Calculations on Zr2N2S (space group P-3m1) with GGA-PBEsol yield a unit-cell volume (5 atoms) of 71.23 Å³. With HSE12+SOC, we obtain for trigonal In5ScN6 (space group P31m, #157) a unit-cell volume (12 atoms) of 181.8 Å³. Calculations on CaPb2SnCl8 (space group P2/m) with r2SCAN+rVV10 yield a unit-cell volume (12 atoms) of 361.8 Å³. Calculations on trigonal Ru3Si2 (space group P-3m1, #164) with LDA yield a unit-cell volume of 67.75 Å³ and a number of formula units Z of 1. Calculations on monoclinic VSBr3 (space group P2/c, #13) with r2SCAN+U+rVV10 yield a unit-cell volume (Z = 4) of 532.0 Å³ and a volume per atom of 26.60 Å³. Calculations on orthorhombic CuAu5 (space group Cmmm, #65) with r2SCAN+rVV10 yield a unit-cell volume of 196.0 Å³ and a number of formula units Z of 2. With r²SCAN, we obtain for Hf6CN2 (space group P-31m) a unit-cell volume (9 atoms) of 142.1 Å³. With LDA, we obtain for tetragonal CaYPd4Si2P2 (space group P4mm, #99) a unit-cell volume of 160.2 Å³, a number of formula units Z of 1 and a volume per atom of 16.02 Å³. Calculations on tetragonal Hg2SeS (space group P-4m2, #115) with SevenNet-0 (machine-learned potential) yield a unit-cell volume of 115.7 Å³ and a number of formula units Z of 1. Calculations on tetragonal KBiSe2 (space group P4/mbm, #127) with SevenNet-0 (machine-learned potential) yield a unit-cell volume (Z = 2) of 255.0 Å³ and a volume per atom of 31.88 Å³. Calculations on rhombohedral BaIrNiGa (space group R3m, #160) with MACE-MPA-0 (machine-learned potential) yield a unit-cell volume (hexagonal axes, Z = 3) of 273.0 Å³. Calculations on hexagonal iron(III) fluoride (FeF3) (space group P6/mmm, #191) with r²SCAN yield a unit-cell volume of 185.3 Å³ and a number of atoms in the cell of 12. Calculations on Sr2SSe (space group P4/mmm) with PET-OMat-S (machine-learned potential) yield a unit-cell volume of 118.5 Å³ and a number of atoms in the cell of 4. Calculations on HgTiNSb (space group P3m1) with GGA-PBE yield a unit-cell volume of 97.83 Å³ and a number of atoms in the cell of 4. With rev-vdW-DF2, we obtain for tetragonal CaPtZn2 (space group P4/mmm, #123) a unit-cell volume (Z = 1) of 72.20 Å³. With GGA-PBEsol, we obtain for orthorhombic Ba3MgGe2 (space group Ibam, #72) a unit-cell volume of 805.9 Å³ and a number of atoms in the cell of 24. Calculations on tetragonal ordered Rb0.5Na0.5ZnP (space group P4mm, #99) with r2SCAN+D3(BJ) yield a unit-cell volume of 132.1 Å³, a number of atoms in the cell of 6 and a volume per atom of 22.02 Å³. Calculations on UBi2 (space group Pnma) with GGA-PBEsol yield a unit-cell volume of 345.7 Å³ and a number of formula units Z of 4. Calculations on tetragonal CuAl2AsS2 (space group I-4m2, #119) with r²SCAN yield a unit-cell volume of 237.5 Å³ and a number of formula units Z of 2. With GGA-PBEsol, we obtain for orthorhombic Fe2BiSbO8 (space group Immm, #71) a unit-cell volume of 267.5 Å³ and a number of atoms in the cell of 24. With rMS-RPBEl, we obtain for trigonal Sc2O (space group P-3m1, #164) a unit-cell volume of 48.15 Å³ and a number of formula units Z of 1. Calculations on orthorhombic FeSnAs (space group Pmn2_1, #31) with PET-OMat-S (machine-learned potential) yield a unit-cell volume (Z = 2) of 110.1 Å³. With r²SCAN, we obtain for rhombohedral La6Rh2PtN (space group R3, #146) a unit-cell volume (hexagonal axes) of 845.4 Å³, a number of formula units Z of 3 and a volume per atom of 28.18 Å³. Calculations on monoclinic LaHS2 (space group P2_1/m, #11) with BLYP yield a unit-cell volume of 193.1 Å³, a number of atoms in the cell of 8 and a volume per atom of 24.14 Å³. Calculations on monoclinic In4Al2P3Sb2As (space group Cm, #8) with vdW-DF-cx yield a unit-cell volume of 659.2 Å³, a number of formula units Z of 2 and a volume per atom of 27.47 Å³. With PET-OMAD-S (machine-learned potential), we obtain for orthorhombic InGa3Al2P6 (space group Pmm2, #25) a unit-cell volume (Z = 1) of 252.6 Å³ and a volume per atom of 21.05 Å³. With GGA-PBEsol, we obtain for trigonal Ho2CF2 (space group P-3m1, #164) a unit-cell volume of 71.88 Å³ and a number of atoms in the cell of 5. With r²SCAN, we obtain for ZrTe (space group P-6m2) a unit-cell volume of 48.52 Å³ and a number of formula units Z of 1. With r2SCAN+rVV10, we obtain for tetragonal Ti2CuHg2 (space group I4/mmm, #139) a unit-cell volume (10 atoms) of 173.7 Å³ and a volume per atom of 17.37 Å³. Calculations on tetragonal KAl2Ge2 (space group I4/mmm, #139) with r²SCAN yield a unit-cell volume (Z = 2) of 245.4 Å³. Calculations on orthorhombic MgHfCuIn (space group Imm2, #44) with PET-MAD-S 1.6 (machine-learned potential) yield a unit-cell volume (8 atoms) of 148.7 Å³. Calculations on delafossite GaCuO2 (space group R-3m) with MACE-MPA-0 (machine-learned potential) yield a unit-cell volume (hexagonal axes, Z = 3) of 137.8 Å³ and a volume per atom of 11.48 Å³.